r2SCAN+rVV10 run on Ta2Mo (I4/mmm) finished: E_surf for the lowest-energy termination of the most easily formed face = 3.01 J m-2, work function of the most stable termination of the lowest-energy surface = 4.95 eV
r²SCAN run on cubic perovskite BaNbO₃ (Pm-3m) finished: E_surf for the lowest-energy termination of the most easily formed face = 0.72 J m-2
r2SCAN+rVV10 run on K₂WMo₂O₁₀ (P2₁2₁2₁) finished: E_surf for the lowest-energy termination of the most easily formed face = 0.29 J m-2
r2SCAN+rVV10 run on YCoSn (Pnma) finished: E_surf for the lowest-energy termination of the most easily formed face = 1.09 J m-2